Calculated properties

| Compound | Space group | Theory | States at Fermi level with spin-orbit coupling [per eV per atom] |
|---|---|---|---|
| Y2AgSn3 | Fmmm | r2SCAN | 0.38 |